tetragonal HfZr<sub>2</sub>Ge<sub>2</sub> [P4/mbm, tetragonal] by r²SCAN → mean Bader basin volume (Hf) 18.9 Å³, mean Bader basin volume (Zr) 16.0 Å³, mean Bader basin volume (Ge) 22.7 Å³
tetragonal SrLa<sub>2</sub>Sn<sub>9</sub> [P4/mmm, tetragonal] by r²SCAN → mean Bader basin volume (Sr) 18.7 Å³, mean Bader basin volume (La) 23.1 Å³, mean Bader basin volume (Sn) 30.0 Å³
orthorhombic Mg<sub>2</sub>CuGa [Cmcm, orthorhombic] by r²SCAN → mean Bader basin volume (Mg) 6.8 Å³, mean Bader basin volume (Cu) 22.5 Å³, mean Bader basin volume (Ga) 32.7 Å³
NpOs2Si2 [I4/mmm] by r²SCAN → mean Bader basin volume (Np) 19.5 Å³, mean Bader basin volume (Os) 20.6 Å³, mean Bader basin volume (Si) 11.9 Å³
orthorhombic Gd<sub>2</sub>O<sub>2</sub>(CO<sub>3</sub>) (gadolinium oxycarbonate) [Ama2, orthorhombic] by r²SCAN → mean Bader basin volume (Gd) 14.5 Å³, mean Bader basin volume (C) 3.3 Å³, mean Bader basin volume (O) 13.8 Å³
triclinic Li<sub>4</sub>Ni<sub>5</sub>O<sub>10</sub> [P-1, triclinic] by r2SCAN+U → mean Bader basin volume (Li) 2.9 Å³, mean Bader basin volume (Ni) 7.3 Å³, mean Bader basin volume (O) 11.8 Å³
trigonal AgCrIrO<sub>6</sub> [P-31c, trigonal] by r²SCAN → mean Bader basin volume (Ag) 15.1 Å³, mean Bader basin volume (Cr) 6.6 Å³, mean Bader basin volume (Ir) 10.8 Å³, mean Bader basin volume (O) 11.6 Å³
orthorhombic NbIrB<sub>3</sub> [Cmcm, orthorhombic] by r²SCAN → mean Bader basin volume (Nb) 11.2 Å³, mean Bader basin volume (Ir) 14.5 Å³, mean Bader basin volume (B) 7.4 Å³
tetragonal Sc<sub>2</sub>Co<sub>5</sub>SnSi<sub>2</sub> [P4/mbm, tetragonal] by r²SCAN → mean Bader basin volume (Sc) 10.4 Å³, mean Bader basin volume (Co) 14.7 Å³, mean Bader basin volume (Sn) 18.7 Å³, mean Bader basin volume (Si) 12.2 Å³
orthorhombic Ti<sub>5</sub>Pd<sub>4</sub>Cu [Pmmm, orthorhombic] by r²SCAN → mean Bader basin volume (Ti) 10.9 Å³, mean Bader basin volume (Pd) 20.1 Å³, mean Bader basin volume (Cu) 16.4 Å³
monoclinic ZrO(SeO<sub>4</sub>) [C2/c, monoclinic] by r²SCAN → mean Bader basin volume (Zr) 10.4 Å³, mean Bader basin volume (Se) 8.1 Å³, mean Bader basin volume (O) 17.0 Å³
tetragonal ordered Mg<sub>0.5</sub>Hg<sub>0.5</sub>SiAs<sub>2</sub> [I-4, tetragonal] by r²SCAN → mean Bader basin volume (Mg) 7.2 Å³, mean Bader basin volume (Hg) 27.2 Å³, mean Bader basin volume (Si) 13.6 Å³, mean Bader basin volume (As) 31.9 Å³
Na2MgGeO4 [Pc] by r²SCAN → mean Bader basin volume (Na) 8.9 Å³, mean Bader basin volume (Mg) 5.1 Å³, mean Bader basin volume (Ge) 8.1 Å³, mean Bader basin volume (O) 18.9 Å³
orthorhombic Sr<sub>3</sub>Ag<sub>2</sub>Bi<sub>3</sub> [Cmcm, orthorhombic] by r2SCAN+rVV10 → mean Bader basin volume (Sr) 21.7 Å³, mean Bader basin volume (Ag) 27.0 Å³, mean Bader basin volume (Bi) 42.6 Å³
Hf2VFeAl2 [Amm2] by r²SCAN → mean Bader basin volume (Hf) 16.3 Å³, mean Bader basin volume (V) 14.9 Å³, mean Bader basin volume (Fe) 19.6 Å³, mean Bader basin volume (Al) 15.5 Å³
Cs4AuSF [I4mm] by r2SCAN+rVV10 → mean Bader basin volume (Cs) 37.9 Å³, mean Bader basin volume (Au) 50.3 Å³, mean Bader basin volume (S) 46.0 Å³, mean Bader basin volume (F) 15.9 Å³
C12H20Ca2CuN6O22 [P-1] by r2SCAN+U+rVV10 → mean Bader basin volume (Ca) 11.6 Å³, mean Bader basin volume (Cu) 9.9 Å³, mean Bader basin volume (C) 7.2 Å³, mean Bader basin volume (O) 16.1 Å³, mean Bader basin volume (N) 11.1 Å³, mean Bader basin volume (H) 2.4 Å³
PrNi2In [Pmma] by r²SCAN → mean Bader basin volume (Pr) 21.1 Å³, mean Bader basin volume (Ni) 14.4 Å³, mean Bader basin volume (In) 25.7 Å³
tetragonal NaHg<sub>2</sub>OsO<sub>4</sub> [I-4m2, tetragonal] by r2SCAN+rVV10 → mean Bader basin volume (Na) 8.9 Å³, mean Bader basin volume (Hg) 42.0 Å³, mean Bader basin volume (Os) 12.9 Å³, mean Bader basin volume (O) 18.4 Å³
tetragonal La<sub>5</sub>Ag<sub>2</sub>Zn [I4/mcm, tetragonal] by r²SCAN → mean Bader basin volume (La) 28.2 Å³, mean Bader basin volume (Ag) 31.0 Å³, mean Bader basin volume (Zn) 32.3 Å³
monoclinic V<sub>2</sub>Ni<sub>6</sub>Rh [C2/m, monoclinic] by r²SCAN → mean Bader basin volume (V) 9.1 Å³, mean Bader basin volume (Ni) 11.3 Å³, mean Bader basin volume (Rh) 15.1 Å³
cubic NaMn<sub>7</sub>O<sub>12</sub> by r2SCAN+U → mean Bader basin volume (Na) 7.8 Å³, mean Bader basin volume (Mn) 7.7 Å³, mean Bader basin volume (O) 11.2 Å³
orthorhombic RbMgNpTe<sub>3</sub> [Cmcm, orthorhombic] by r2SCAN+rVV10 → mean Bader basin volume (Rb) 30.1 Å³, mean Bader basin volume (Mg) 7.2 Å³, mean Bader basin volume (Np) 23.9 Å³, mean Bader basin volume (Te) 53.0 Å³
monoclinic Ce<sub>5</sub>Ta<sub>2</sub>O<sub>12</sub> [C2/m, monoclinic] by r2SCAN+U → mean Bader basin volume (Ce) 18.3 Å³, mean Bader basin volume (Ta) 9.7 Å³, mean Bader basin volume (O) 14.9 Å³